* LaMg6Zn6 (Immm): r2SCAN meta-GGA Eliashberg coupling constant λ 0.25, partial λ of the lowest three phonon branches relative to λ_tot 14 %, critical temperature for superconductivity 0.00 K, superconducting critical temperature T_c (anisotropic calculation) 0.00 K, renormalized Sommerfeld coefficient γ_0(1 + λ_ep) 9.9 mJ/(K² mol of formula units), density of states at the Fermi level for both spins 0.26 per eV per atom
* HfSn intermetallic (P213): PBEsol + spin-orbit coupling Eliashberg coupling constant λ 1.12, partial λ of the lowest three phonon branches relative to λ_tot 44 %, critical temperature for superconductivity 5.5 K, superconducting critical temperature T_c (anisotropic calculation) 5.7 K, critical temperature T_c estimated with McMillan's equation 5.2 K, critical temperature T_c estimated with the Allen–Dynes equation 5.7 K